DFT (PBEsol) run on Mg2RhAl3 [R-3m] finished: formation energy = -0.41 eV atom⁻¹
DFT (LDA) run on InAl4N3As2 [R3m] (remark: doubtful: it includes the strain energy of another functional's geometry) finished: formation energy = -0.62 eV atom⁻¹
DFT (r2SCAN) run on NbNi₁₂Zn₃ [P4/mmm, no. 123] finished: formation energy = -0.17 eV atom⁻¹
DFT (PBEsol) run on Ge2SnSiO8 [P-1] finished: formation energy = -1.95 eV atom⁻¹
r²SCAN+U run on TiNbO₄ [C2/m, no. 12] finished: formation energy = -3.08 eV atom⁻¹
revTPSS run on rock-salt SrSe finished: formation energy = -2.19 eV atom⁻¹; vs measured: formation enthalpy = -385.8 kJ/mol (298 K)
DFT (PBEsol) run on InAl₃P₂Sb₂ [R3m, no. 160] finished: formation energy = -0.22 eV atom⁻¹
DFT (r2SCAN) run on InCr₂S₄ [Fd-3m, no. 227] finished: formation energy = -0.93 eV atom⁻¹